First-principles data

compound; space group; functional; result
LaCuSeS; P21/c, #14; DFT-r2SCAN; "C44 44.4 GPa; C55 33.3 GPa; C66 45.5 GPa; C15 2.0 GPa; C25 -1.9 GPa; C35 -4.7 GPa"
Ag(O2)2F; C2/m; r²SCAN+rVV10; "C11 25.4 GPa; C12 12.4 GPa; C13 12.5 GPa; C22 27.4 GPa; C23 3.3 GPa; C33 160 GPa"
C13H14Cl2N4OZn; P2/c, #13; r²SCAN+rVV10; C46 2.1 GPa
La2Cu2O5; P42/m, #84; DFT-r2SCAN; C16 29.6 GPa
Y2CoGeO6; P21/c, #14; r²SCAN+U; C46 -0.9 GPa
NiMn2O6; C2/m; r²SCAN+U+rVV10; "C44 12.7 GPa; C55 12.9 GPa; C66 149 GPa; C15 5.2 GPa; C25 -5.5 GPa; C35 -0.2 GPa"
Ca2IrGa2; C2/m, #12; DFT-r2SCAN; C46 1.5 GPa
Nb10Si3B3; Fmm2; DFT-r2SCAN; "C11 421 GPa; C12 123 GPa; C13 131 GPa; C22 397 GPa; C23 132 GPa; C33 411 GPa"